We ran r2SCAN on amorphous Fe57B23Ta20 (remark: a learned potential made the glass; this method failed its lab check) and found that its phononic thermal conductivity k$_{ph}$ at 300 K is 0.53 W/mK.
We ran PBEsol on SiO$_2$ (P2$_1$2$_1$2$_1$) (ε$_{biax}$ = -0.5% in the (001) plane) and found that its distance from O to its farthest first-shell neighbor is 1.621 Å and its ε$_⊥$ (normal to the (001) plane) is -0.057 %.
We ran r²SCAN+rVV10 on K4ThSe4 (C2/m) and found that its average electron effective mass is 0.65 m_e.
We ran r²SCAN+U on KCuO$_2$ (Cmcm) (temperature: 300) and found that its largest eigenvalue of κ$_{lat}$ (r2SCAN+U, phonon BTE, T = 300 K) is 13.32 W/mK, its average κ$_L$ at 300 K without isotope scattering (r2SCAN+U, phonon BTE) is 6.35 W/mK, its four-phonon scattering fraction for heat-carrying modes at 300 K from the Boltzmann transport equation with r2SCAN+U is 14.6 %, its r2SCAN+U BTE phonon MFP at 50% thermal conductivity accumulation at 300 K is 8.4 nm, its BTE-calculated LTC along the a axis at 300 K using r2SCAN+U is 2.07 W/mK and its κ$_{lat}$,b (300 K, BTE, r²SCAN+U) is 3.41 W/mK.
When Ag$_3$VS$_4$ (C2/c) is calculated with HSE06, the calculated electronic band gap is 1.23 eV.
When SrCa$_2$Cu$_2$ (P4/mbm) is calculated with r2SCAN, the density of electronic states at ε$_F$ is 0.87 per eV per atom.
We ran r2SCAN on SrZnAsH (P3m1) and found that its mean atomic volume is 18.6 Å^3/atom.
When holes in TeSe3O9 (Cc) is calculated with HSE06 + SOC (remark: The holes are so heavy that they may hop rather than move in bands, which the calculation assumes), the Seebeck coefficient S at T = 900 K and doping concentration 1e+18 cm⁻³ is 808 μV K⁻¹, the Seebeck coefficient S at T = 900 K and doping concentration 1e+19 cm⁻³ is 610 μV K⁻¹, the Seebeck coefficient S at T = 900 K and doping concentration 1e+20 cm⁻³ is 411 μV K⁻¹ and the Seebeck coefficient S at T = 900 K and doping concentration 1e+21 cm⁻³ is 209 μV K⁻¹.
When Y$_3$AlTe$_6$ (Cmc2$_1$) is calculated with r²SCAN + SOC, the valence-band spin splitting is 0.00 meV, the spin splitting Δ$_{CB}$ is 0.00 meV and the k-linear conduction-band spin-splitting coefficient is 0.07 eV Å.
When C$_9$H$_4$I$_2$OS$_2$ (P2$_1$/c) is calculated with r²SCAN+rVV10, the principal component of the electric field gradient at the oxygen site is -17.6 ×10²¹ V/m², the η of the EFG at O is 0.18, the O quadrupolar coupling constant C$_Q$ (absolute value) is 10.9 MHz and the highest O NQR frequency is 3.24 MHz.
We ran G0W0@r²SCAN on ZrRuTe (F-43m) (start: r²SCAN) and found that its minimum direct G0W0 band gap (r2SCAN starting point) is 1.57 eV and its energy difference between the lowest direct and fundamental quasiparticle gaps (G₀W₀, r²SCAN starting point) is 0.18 eV.
When antisite chlorine on the oxygen sublattice in Au(SeO$_3$)Cl (P-1) (site multiplicity 2, Wyckoff letter i, coordinates 0.34, 0.65, 0.05) is calculated with r²SCAN+rVV10 with HSE06 band edges (remark: further charges may be stable), the number of unpaired electrons (q = +1) is 0.00 and the number of unpaired electrons (q = 0) is 1.